First-principles data

Within r2SCAN+rVV10, C₁₃H₁₆AgBrN₂ (space group P-1) is found to have an electrons per atom (filled shells, Ag 4d) of 9.8, a band centre from the valence band top (filled shells, Ag 4d) of -2.55 eV, an electrons per atom (filled shells, C 2p) of 2.9, a band centre from the valence band top (filled shells, C 2p) of -5.13 eV, an electrons per atom (filled shells, N 2p) of 3.0 and a band centre from the valence band top (filled shells, N 2p) of -6.37 eV.
Within r2SCAN+rVV10, C14H18BrNO3S (space group P-1) is found to have an electrons per atom (filled shells, N 2p) of 3.3, a band centre from the valence band top (filled shells, N 2p) of -4.36 eV, an electrons per atom (filled shells, S 3p) of 1.6, a band centre from the valence band top (filled shells, S 3p) of -7.00 eV, an electrons per atom (filled shells, Br 4p) of 5.1 and a band centre from the valence band top (filled shells, Br 4p) of -1.74 eV.
Within r2SCAN+rVV10, Rb₃Au₃Bi₂ (space group R-3m) is found to have an electrons per atom (filled shells, Rb 4p) of 6.0, a band centre from the valence band top (filled shells, Rb 4p) of -11.93 eV, an electrons per atom (filled shells, Au 5d) of 9.8, a band centre from the valence band top (filled shells, Au 5d) of -3.47 eV, an electrons per atom (filled shells, Bi 6s) of 1.8 and a band centre from the valence band top (filled shells, Bi 6s) of -10.33 eV.
Within r2SCAN+rVV10, C₁₂H₁₀Mn₂N₄O₁₀ (space group P2₁/c) is found to have an electrons per atom (filled shells, Mn 3d) of 5.2, a band centre from the valence band top (filled shells, Mn 3d) of -1.70 eV, an electrons per atom (filled shells, C 2p) of 2.1, a band centre from the valence band top (filled shells, C 2p) of -6.69 eV, an electrons per atom (filled shells, O 2p) of 4.8 and a band centre from the valence band top (filled shells, O 2p) of -5.13 eV.
Ca2SiN2 (space group Cmce) was studied in r2SCAN, where its electrons per atom (filled shells, Si 3p) equals 2.0, its band centre from the Fermi level (filled shells, Si 3p) equals -4.10 eV, its electrons per atom (filled shells, N 2p) equals 4.7 and its band centre from the Fermi level (filled shells, N 2p) equals -3.37 eV.
Ni₃TiTe₄ (space group P-43m) was studied in r2SCAN, where its electrons per atom (filled shells, Ni 3d) equals 8.9, its band centre from the Fermi level (filled shells, Ni 3d) equals -1.71 eV, its electrons per atom (filled shells, Ti 3d) equals 3.0, its band centre from the Fermi level (filled shells, Ti 3d) equals -1.94 eV, its electrons per atom (filled shells, Te 5s) equals 1.8 and its band centre from the Fermi level (filled shells, Te 5s) equals -11.64 eV.
C₂₄H₂₂Mn₃N₂₈ (space group C2) was studied in r2SCAN+rVV10, where its electrons per atom (filled shells, H 1s) equals 0.6 and its band centre from the valence band top (filled shells, H 1s) equals -7.56 eV.
Within r2SCAN+rVV10, C₁₄H₈Cl₂N₄O₂ (space group C2/m) is found to have an electrons per atom (filled shells, C 2p) of 2.6, a band centre from the valence band top (filled shells, C 2p) of -4.80 eV, an electrons per atom (filled shells, H 1s) of 0.7, a band centre from the valence band top (filled shells, H 1s) of -5.55 eV, an electrons per atom (filled shells, O 2p) of 4.3 and a band centre from the valence band top (filled shells, O 2p) of -4.69 eV.
Within r2SCAN, Ba4MnGa2S6F4 (space group Cmce) is found to have an electrons per atom (filled shells, Ga 4p) of 1.3, a band centre from the valence band top (filled shells, Ga 4p) of -4.31 eV, an electrons per atom (filled shells, S 3p) of 4.9, a band centre from the valence band top (filled shells, S 3p) of -2.16 eV, an electrons per atom (filled shells, F 2p) of 5.8 and a band centre from the valence band top (filled shells, F 2p) of -4.43 eV.
Within r2SCAN+rVV10, Ba₉Bi₃N₂ (space group P-3m1) is found to have an electrons per atom (filled shells, N 2p) of 4.7 and a band centre from the Fermi level (filled shells, N 2p) of -2.68 eV.
Within r2SCAN, YZn₂Sn₂ (space group Cmcm) is found to have an electrons per atom (filled shells, Y 4d) of 2.5, a band centre from the Fermi level (filled shells, Y 4d) of -2.45 eV, an electrons per atom (filled shells, Zn 3d) of 10, a band centre from the Fermi level (filled shells, Zn 3d) of -7.95 eV, an electrons per atom (filled shells, Sn 5s) of 1.5 and a band centre from the Fermi level (filled shells, Sn 5s) of -7.45 eV.
Within r2SCAN+rVV10, CH₄BaN₆O₄ (space group P-1) is found to have an electrons per atom (filled shells, Ba 5p) of 6.0, a band centre from the valence band top (filled shells, Ba 5p) of -10.48 eV, an electrons per atom (filled shells, C 2p) of 2.0, a band centre from the valence band top (filled shells, C 2p) of -5.80 eV, an electrons per atom (filled shells, O 2p) of 4.8 and a band centre from the valence band top (filled shells, O 2p) of -3.67 eV.